Calculated properties

DFT (PBE) gives Ba2Nb5O9 in #123 a unit cell volume (16 atoms) of 217.1 Å³.

PET-OMAD-S (machine-learned potential) gives K4Cl3F in #221 a unit cell volume (Z = 1) of 225.7 Å³.

r2SCAN+rVV10 gives thiospinel CuZr2S4 a unit cell volume of 1114 Å³, a number of atoms in the cell of 56 and a volume per atom of 19.89 Å³.

PET-OMat-S (machine-learned potential) gives half-Heusler ScNiBi in #216 a unit cell volume (12 atoms) of 244.1 Å³.

DFT (r2SCAN) predicts that Hf2N2S in P-3m1 has a unit cell volume (5 atoms) of 71.20 Å³.

HSE12 gives ZrGe in Cmcm a unit cell volume of 148.0 Å³ and a number of formula units Z of 4.

DFT (r2SCAN) gives Sr3Pd2Pt2Ga4 in P-3m1 a unit cell volume (11 atoms) of 258.1 Å³.

DFT (PBEsol) gives InAlPSb in #25 a unit cell volume of 86.54 Å³ and a number of formula units Z of 1.

DFT (PBEsol) gives CuFe3Ni3 in #160 a unit cell volume (hexagonal axes) of 227.6 Å³, a number of atoms in the cell of 21 and a volume per atom of 10.84 Å³.

DFT (PBE) predicts that Pb2ZrHfO6 in #225 has a unit cell volume of 580.0 Å³ and a number of atoms in the cell of 40.

DFT (r2SCAN) predicts that Gd2Ni7 in R-3m has a unit cell volume (hexagonal axes) of 751.1 Å³ and a number of atoms in the cell of 54.

DFT (PBEsol) gives GaBi2AlO6 in R3 a unit cell volume (hexagonal axes) of 344.3 Å³ and a number of formula units Z of 3.

HISS gives Ga3AlNSb2As in #6 a unit cell volume of 171.1 Å³ and a number of formula units Z of 1.

DFT (PBE) gives LaAlO3 (lanthanum aluminium oxide) in #140 a unit cell volume (Z = 4) of 223.7 Å³ and a volume per atom of 11.19 Å³.

DFT (PBEsol) predicts that Fe2TlS2 in #139 has a unit cell volume of 167.7 Å³ and a number of formula units Z of 2.

PET-MAD-S 1.6 (machine-learned potential) gives Zr3NbC2N2 in #166 a unit cell volume (hexagonal axes, Z = 3) of 292.2 Å³.

DFT (r2SCAN) gives CrMn22C6 in #225 a unit cell volume of 1217 Å³ and a number of formula units Z of 4.

DFT (PBE) predicts that HfSbNS in #2 has a unit cell volume (16 atoms) of 380.8 Å³ and a volume per atom of 23.80 Å³.

DFT (r2SCAN) predicts that Ba2Si (dibarium silicide) in #189 has a unit cell volume (9 atoms) of 344.1 Å³ and a volume per atom of 38.23 Å³.

DFT (r2SCAN) gives Li3Mn2SnAs in #129 a unit cell volume (14 atoms) of 248.9 Å³ and a volume per atom of 17.78 Å³.

DFT (PBEsol) predicts that Sc8Te3Se9 in C2 has a unit cell volume (40 atoms) of 979.3 Å³.

r2SCAN+rVV10 predicts that CaZn3Ge2 in #12 has a unit cell volume (24 atoms) of 441.0 Å³ and a volume per atom of 18.38 Å³.

PET-OMat-S (machine-learned potential) predicts that Au3CuSn3 in #148 has a unit cell volume (hexagonal axes) of 964.2 Å³, a number of formula units Z of 6 and a volume per atom of 22.96 Å³.

DFT (r2SCAN) gives L10 iron platinum in #123 a unit cell volume (2 atoms) of 27.82 Å³.